First-principles data

With DFT (r2SCAN), we obtain for C40 CrSi2 (P6222) (at 600 K) a κ_lat of 13 W/m·K, a lattice thermal conductivity κ_pure of isotopically pure material of 14 W/m·K, a κL at 100 nm grain size of 11 W/m·K, a phonon thermal diffusivity Dph of 4.0 mm²/s, a volumetric specific heat at constant volume of 3.38 MJ/(m³ K) and an anharmonic phonon linewidth as a percentage of phonon frequency (weighted by heat capacity) of 0.77.
Calculations on Lu6Si4O17 (P2/c) with hybrid DFT (HSE06) yield a calculated lowest direct bandgap of 6.25 eV, a calculated band gap including spin-orbit coupling of 6.23 eV and a calculated lowest direct energy gap with spin–orbit effects of 6.23 eV.
With DFT (r2SCAN), we obtain for Ba3Pd2Zn2 (Immm) a plasma energy ħω_p along a of 3.4 eV, a plasma frequency along the b axis of 3.2 eV and a plasma energy along the c axis of 2.5 eV.
With r²SCAN+rVV10, we obtain for InMgTe2 (R-3m) an absorption cross section per unit volume of a small sphere in water from 400 to 700 nm of 13 μm²/μm³ and an absorption cross section per unit volume of a small sphere in water from 700 to 1350 nm of 7.6 μm²/μm³.
Calculations on P2TeSe6 (R3) with DFT (r2SCAN) (remark: signs depend on the cell's orientation) yield a SHG coefficient d22 of -71.1 pm/V, a SHG coefficient d33 of 66.3 pm/V, a SHG coefficient d31 of 11.5 pm/V and a SHG coefficient d11 of 3.19 pm/V.
With r²SCAN+rVV10, we obtain for C12H30IKN6O6 (R-3) an electron mass m* in the basal (ab) plane of 0.61 m_e and an electron effective mass along c of 0.96 m_e.
Calculations on Bi2Ba6SbP (P2_1/c) with r²SCAN+rVV10 shifted to the HSE06 gap yield an index of refraction at 21° to the a-axis for a wavelength of 589 nm of 3.93, an index of refraction at 589 nm for light polarized 14° from the c-axis of 4.01 and a refractive index along the b axis at 589 nm of 4.21.
With r²SCAN+rVV10, we obtain for Na2UPo3 (C2/m) a cell volume per atom of 34 Å³/atom.
With DFT (r2SCAN), we obtain for NaSO2 (P2/c) an εs of 6.
With DFT (r2SCAN), we obtain for MoVHf (Imma) (remark: metallic, and in good metals electrons carry most of the heat) a ratio of bulk modulus to shear modulus of 3.44, a longitudinal wave speed cL of 4.90 km s⁻¹, a shear-wave speed cs of 2.24 km s⁻¹, an average elastic wave velocity vm of 2.53 km s⁻¹, a Debye temperature θD of 293 K and a κph,min of 0.79 W/m·K.
With r²SCAN+U+rVV10, we obtain for MnAl2I2Br6 (C2/m) a me* of 40.00 m_e.
Calculations on NpRbO4 (P2_1/c) with DFT (r2SCAN) yield a shortest Np–O bond length of 1.83 Å and a shortest Rb–O bond length of 2.81 Å.